Simulation summary

r²SCAN gives the Th-Rh-Au-Sn compound Th2RhAuSn2 [P63mc, No. 186] a volume of the unit cell of 309.4 Å³ and a number of atoms in the cell of 12.

LAK predicts that SnSi3 (tin silicide) [P3m1, No. 156] has a volume of the unit cell of 96.63 Å³ and a number of formula units Z of 1.

MACE-MPA-0 (machine-learned potential) predicts that ordered PbHf0.5Ti0.5O3 [P4/mmm, No. 123] has a volume of the unit cell (10 atoms) of 134.7 Å³ and a volume per atom of 13.47 Å³.

r²SCAN predicts that the Ta-V-Rh compound Ta2VRh [P4/mmm, No. 123] has a volume of the unit cell (4 atoms) of 62.60 Å³.

r2SCAN+rVV10 predicts that SnGeTe2 [P21/m] has a volume of the unit cell of 242.9 Å³, a number of formula units Z of 2 and a volume per atom of 30.36 Å³.

GGA-PBEsol predicts that NaMgVO4 (sodium magnesium vanadium oxide) [Cmcm, No. 63] has a volume of the unit cell of 332.6 Å³ and a number of formula units Z of 4.

r²SCAN gives Ca2MgTcO6 [P21/c] a volume of the unit cell of 227.8 Å³ and a number of atoms in the cell of 20.

r2SCAN+rVV10 predicts that FeRbSBr2 [Cmcm, No. 63] has a volume of the unit cell (Z = 8) of 1210 Å³.

GGA-PBEsol predicts that Ga4As3Sb [Amm2, No. 38] has a volume of the unit cell of 386.4 Å³ and a number of formula units Z of 2.

GGA-PBEsol gives InMg2PO2 [I4/mmm, No. 139] a volume of the unit cell (Z = 2) of 172.9 Å³.

HSE gives Li2ThAs2 [P-3m1] a volume of the unit cell of 110.8 Å³ and a number of formula units Z of 1.

GGA-PBEsol predicts that Sc4InGaN6 (scandium indium gallium nitride) [Pm, No. 6] has a volume of the unit cell of 133.5 Å³ and a number of formula units Z of 1.

r²SCAN gives Ni7Ge (nickel germanide) [Cmmm, No. 65] a volume of the unit cell (Z = 2) of 172.8 Å³.

SOGGA gives skutterudite iridium triantimonide a volume of the unit cell of 788.9 Å³ and a number of formula units Z of 8.

r²SCAN predicts that GaAl2Sb2As [Imm2] has a volume of the unit cell of 325.0 Å³, a number of formula units Z of 2 and a volume per atom of 27.08 Å³.

GFN1-xTB (tight binding) gives CoNiSi4 (cobalt nickel silicide) [P4/mmm, No. 123] a volume of the unit cell of 84.96 Å³ and a number of atoms in the cell of 6.